We ran r2SCAN meta-GGA on Ca4CdO5 [C2/m] and found that its cell volume V is 271.8 Å³ and its number of formula units Z is 2.
When Sr2CaP2O8 [R-3m] is calculated with DFT-LDA, the conventional cell volume (hexagonal axes, 39 atoms) is 455.8 Å³ and the volume per atom is 11.69 Å³.
We ran r2SCAN+rVV10 on Na2LiIrBr6 [R3] and found that its cell volume V (hexagonal axes, Z = 3) is 800.4 Å³.
We ran r2SCAN+rVV10 on Cu2ZnSiSe2S2 [C2] and found that its unit cell volume (Z = 2) is 307.0 Å³.
We ran MACE-MPA-0+D3(BJ) (machine-learned potential) on BaSrSe2O6 [R-3] and found that its unit cell volume (hexagonal axes) is 546.2 Å³ and its number of formula units Z is 3.
When Th4P3S [R-3m] is calculated with r2SCAN meta-GGA, the volume of the conventional unit cell (hexagonal axes, Z = 3) is 595.4 Å³.
When Zn2NH [R-3m] is calculated with PET-OMAD-S (machine-learned potential), the volume of the conventional unit cell (hexagonal axes) is 115.5 Å³ and the number of atoms in the cell is 12.
We ran optB86b-vdW on FePtNi [P3m1] and found that its cell volume V is 38.65 Å³ and its number of atoms in the cell is 3.
We ran SG4 on Hg2Zn3S3Te2 [R3m] and found that its unit cell volume (hexagonal axes) is 746.8 Å³ and its number of atoms in the cell is 30.
We ran DFT (PBEsol) on TaW2 [Cmcm] and found that its cell volume (Z = 4) is 194.7 Å³.
We ran r2SCAN meta-GGA on CaLaIn [P63/mmc] and found that its unit cell volume is 193.3 Å³ and its number of atoms in the cell is 6.
We ran r2SCAN+rVV10 on Ca2SnS4 [Pbam] and found that its unit cell volume is 315.7 Å³ and its number of formula units Z is 2.
We ran PET-OMAD-S+D3(BJ) (machine-learned potential) on InSb5Te9 [P3m1] and found that its unit cell volume is 440.4 Å³, its number of atoms in the cell is 15 and its volume per atom is 29.36 Å³.
We ran optB88-vdW on HfSbSe4 [C2/m] and found that its unit-cell volume (12 atoms) is 324.4 Å³.
When Mg3SnSeTe3 [R3m] is calculated with MACE-MPA-0 (machine-learned potential), the volume of the conventional unit cell (hexagonal axes, 24 atoms) is 647.7 Å³.
When HfSnO4 [I41/amd] is calculated with r2SCAN meta-GGA, the conventional cell volume is 309.7 Å³ and the number of formula units Z is 4.
When Li2ClI [R-3m] is calculated with PET-OMat-S (machine-learned potential), the unit cell volume (hexagonal axes, 12 atoms) is 266.0 Å³ and the volume per atom is 22.17 Å³.
We ran MACE-MPA-0 (machine-learned potential) on rhombohedral bismuth [R-3m] and found that its unit-cell volume (hexagonal axes) is 221.8 Å³ and its number of atoms in the cell is 6.
We ran DFT (PBEsol) on Sn2CGe [P3m1] and found that its unit-cell volume is 346.5 Å³ and its number of formula units Z is 4.
When TaMoCo6 [P-6m2] is calculated with DFT-LDA, the unit cell volume (8 atoms) is 88.29 Å³ and the volume per atom is 11.04 Å³.
We ran r2SCAN meta-GGA on Ti4SiN2 [P63/mmc] and found that its unit-cell volume is 171.9 Å³, its number of atoms in the cell is 14 and its volume per atom is 12.28 Å³.
We ran DFT (PBEsol) on Hf4VC5 [R-3m] and found that its cell volume V (hexagonal axes, 30 atoms) is 346.0 Å³ and its volume per atom is 11.53 Å³.
When CrMnRuAl [F-43m] is calculated with r2SCAN meta-GGA, the unit cell volume (16 atoms) is 219.4 Å³ and the volume per atom is 13.71 Å³.
We ran MACE-MPA-0 (machine-learned potential) on CsSr2SbO [P4/mmm] and found that its unit cell volume is 151.8 Å³, its number of formula units Z is 1 and its volume per atom is 30.36 Å³.
We ran r2SCAN meta-GGA on AlIn3O6 [Cm] and found that its unit-cell volume is 243.2 Å³ and its number of formula units Z is 2.
When Sr6SnSiNF [F-43m] is calculated with SevenNet-0+D3(BJ) (machine-learned potential), the unit-cell volume is 1087 Å³ and the number of atoms in the cell is 40.
We ran r2SCAN meta-GGA on 2H-NaTaS2 and found that its unit cell volume (Z = 2) is 141.3 Å³.
When LiMgCdAlTe4 [I-4] is calculated with r2SCAN+rVV10, the conventional cell volume is 505.6 Å³ and the number of formula units Z is 2.
When alpha-quartz germanium dioxide [P3221] is calculated with rigid-ion Morse (force field), the unit cell volume (Z = 3) is 149.6 Å³ and the volume per atom is 16.62 Å³.
When wurtzite indium nitride [P63mc] is calculated with GFN1-xTB (tight binding), the unit cell volume is 69.66 Å³ and the number of formula units Z is 2.
We ran r2SCAN+D3(BJ) on Al2NP [Amm2] and found that its unit-cell volume (24 atoms) is 398.9 Å³ and its volume per atom is 16.62 Å³.
We ran r2SCAN meta-GGA on TaMo6 [R-3] and found that its cell volume (hexagonal axes) is 334.5 Å³, its number of formula units Z is 3 and its volume per atom is 15.93 Å³.